Sr/diamond(110)
functional: r2SCAN with HSE06 band edges
remark: this method failed its lab check
n-type SBH: 3.88 eV
p-type SBH: 1.41 eV

rhombohedral cesium neptunium tantalum oxide (Cs2NpTa3O12) (R-3m)
functional: r²SCAN
5p-projected electron count per Cs site in the occupied bands: 6.0
DOS-weighted average of E − E_VBM over occupied Cs 5p states: -6.42 eV
6d-projected electron count per Np site in the occupied bands: 1.7
DOS-weighted average of E − E_VBM over occupied Np 6d states: -3.80 eV
5f-projected electron count per Np site in the occupied bands: 3.5
DOS-weighted average of E − E_VBM over occupied Np 5f states: -2.48 eV

half-Heusler ScPdSb, 300 K
functional: r²SCAN
median phonon mean free path for heat conduction: 60 nm
median speed of heat-carrying phonons: 2.4 km s⁻¹
median τ of heat-carrying phonons: 22 ps

tetragonal Au13Zn3 intermetallic (P4mm)
functional: r²SCAN
bare intraband plasma frequency ħω_p: 6.56 eV
minimum Drude plasma frequency over polarization directions: 5.65 eV
plasmonic quality factor −ε_1/ε_2 at 633 nm: 3.3
α_s (opaque sample): 21 %
T_lum (film thickness 10 nm): 52 %
width of the hyperbolic region: 0.00 eV

monoclinic VO3H (P21/m)
functional: r2SCAN+rVV10
formation energy from the elements: -2.06 eV/atom

rhombohedral In6PoO12 (R-3)
functional: r²SCAN
energy offset between the first and second valence bands: 0.00 eV

BaSrGa4O8 (F-43m)
functional: r2SCAN+D4
direction-averaged hole mass m_h (harmonic mean): 2.170 m₀
ω_max(Γ) of the simulation cell: 737.3 1/cm

monoclinic tin iridium oxide (SnIrO4) (P21/c)
functional: r2SCAN+rVV10
formation energy from the elements: -1.44 eV/atom